Computed values

compound  symmetry  theory  result
hexagonal BaAlGe  P-6m2, #187  DFT-r2SCAN  electrons per atom (filled shells, Ge 4p) 3.5; band centre from the Fermi level (filled shells, Ge 4p) -2.73 eV
monoclinic Rb2CaPaS4  P2/m, #10  r2SCAN+rVV10  electrons per atom (filled shells, Rb 4p) 6.0; band centre from the valence band top (filled shells, Rb 4p) -12.05 eV; electrons per atom (filled shells, Pa 6d) 2.4; electrons per atom (filled shells, Pa 5f) 1.8; band centre from the valence band top (filled shells, Pa 5f) -1.21 eV; electrons per atom (filled shells, S 3p) 4.9
orthorhombic SrHg2  Imma, #74  DFT-r2SCAN  electrons per atom (filled shells, Hg 5d) 10; band centre from the Fermi level (filled shells, Hg 5d) -7.57 eV
tetragonal Ti2MnNiIr2Ga2  P-4m2, #115  DFT-r2SCAN  electrons per atom (filled shells, Ir 5d) 8.0; band centre from the Fermi level (filled shells, Ir 5d) -3.54 eV; electrons per atom (filled shells, Ga 4s) 1.2; band centre from the Fermi level (filled shells, Ga 4s) -7.91 eV; electrons per atom (filled shells, Ga 4p) 2.7; band centre from the Fermi level (filled shells, Ga 4p) -4.01 eV
hexagonal SrIn2  P63/mmc, #194  DFT-r2SCAN  electrons per atom (filled shells, In 5s) 1.2; band centre from the Fermi level (filled shells, In 5s) -6.03 eV; electrons per atom (filled shells, In 5p) 2.5; band centre from the Fermi level (filled shells, In 5p) -2.45 eV
monoclinic C10H8O2  P21, #4  r2SCAN+rVV10  electrons per atom (filled shells, C 2p) 2.7; band centre from the valence band top (filled shells, C 2p) -5.04 eV; electrons per atom (filled shells, H 1s) 0.7; band centre from the valence band top (filled shells, H 1s) -5.62 eV; electrons per atom (filled shells, O 2p) 4.5; band centre from the valence band top (filled shells, O 2p) -4.44 eV
tetragonal SrAu2ZnIn  I-4m2, #119  DFT-r2SCAN  electrons per atom (filled shells, Au 5d) 9.7; band centre from the Fermi level (filled shells, Au 5d) -4.86 eV; electrons per atom (filled shells, Zn 3d) 10; band centre from the Fermi level (filled shells, Zn 3d) -7.53 eV; electrons per atom (filled shells, In 5s) 1.6; band centre from the Fermi level (filled shells, In 5s) -5.61 eV
tetragonal K2MgZnF6  P4/mmm, #123  DFT-r2SCAN  electrons per atom (filled shells, K 3p) 6.0; band centre from the valence band top (filled shells, K 3p) -10.43 eV; electrons per atom (filled shells, Zn 3d) 10; band centre from the valence band top (filled shells, Zn 3d) -2.95 eV; electrons per atom (filled shells, F 2p) 5.8; band centre from the valence band top (filled shells, F 2p) -2.37 eV